Q: What does r2SCAN give for NaSr₄B₃N₆ (Im3̄m)?
A: The average energy of the polar longitudinal-optic modes is 48 meV.

Q: What does r2SCAN+rVV10 give for Sr₃Sn₂As₄ (C2/c)?
A: The E_above_hull is 30 meV atom⁻¹, the cohesive energy (E_coh) is 3.74 eV/atom, the volumetric mass density is 4.93 g/cm3 and the ΔE_f with SOC is -0.957 eV/atom.